Calculated properties

Task: estimate the RPBE result for Cd3CoSe4 [Amm2] (remark: another spin order may be lower).
Answer: magnetic moment 3.00 μB/formula unit

Q: What does AM05 give for Fe4Pt3Pd [Pmmm, No. 47]?
A: The net moment per formula unit is 13.30 μB.

Q: What does PBE+D2 give for Sr3Fe2O5I2 [I4/mmm, No. 139] (remark: other calculations of this phase find no net moment)?
A: The net moment per formula unit is 8.12 μB.

Task: estimate the r²SCAN result for Ta5Re3Ni4 [P4/mmm].
Answer: total magnetic moment 0.00 μB/formula unit

Task: estimate the r²SCAN result for trigold nitride (Au3N) [Pm-3m, No. 221].
Answer: net moment per formula unit 0.00 μB

Task: estimate the LDA+U result for SrFe2O6 [P-31m, No. 162] (remark: not the ground state).
Answer: total spin moment per formula unit 6.00 μB

Q: What does r²SCAN+rVV10 give for ReCu2Cl6 [R-3] (remark: not the ground state)?
A: The total magnetic moment is 3.00 μB per formula unit.

Task: estimate the r²SCAN+rVV10 result for Sr2Sc2O5 [P21/c, No. 14].
Answer: total magnetic moment 0.00 μB/formula unit

Q: What does r²SCAN+rVV10 give for TlY2Te6 [I4/mmm, No. 139]?
A: The net moment is 0.00 μB/formula unit.

Task: estimate the HSE result for Si11C13 [Cm, No. 8].
Answer: total spin moment per formula unit 0.00 μB

Q: What does r²SCAN give for Ba2CrP2O9 [P21/m] (remark: another spin order may be lower)?
A: The total spin moment is 2.00 μB per formula unit.

Task: estimate the DFT-LDA result for CrZnSn2O6 [R3, No. 146] (remark: another spin order may be lower).
Answer: magnetic moment 3.33 μB per formula unit

Q: What does r²SCAN give for CaTaN2 [P63/mmc] (remark: the magnetic order is undecided)?
A: The net magnetic moment is 0.59 μB/formula unit.

Q: What does revTPSS give for Mn3GeC [Pm-3m, No. 221] (remark: other calculations of this phase find no net moment)?
A: The total spin moment is 2.85 μB per formula unit.

Q: What does WC give for Cu2FeAlO4 [P-3m1] (remark: other calculations of this phase find no net moment)?
A: The total spin moment per formula unit is 1.01 μB.

Q: What does GGA-PBEsol give for Rb2NaMnH6 [P-3m1] (remark: another spin order may be lower)?
A: The net moment per formula unit is 2.0 μB.